Calculated properties

Compound & Space group & Method & Formation energy [eV/atom] \\
\hline
monoclinic RbBiCrI₆ & No. 5 & r²SCAN+U+rVV10 & -0.8 \\